Calculated properties

Compound & Symmetry & Theory & Remark & Highest direction-averaged hole power factor (PF), modeled by a fit to full matrix elements [μW/(cm K²)] & Optimized power factor S²σ for electron doping (directional mean, model calibrated on full matrix elements) [μW/(cm K²)] \\
\hline
CaIr2P2 & P3221 & a model fitted to full electron-phonon transport (PBEsol, on bands fitted to HSE06's, with spin-orbit coupling) & not converged & 17 & 12 \\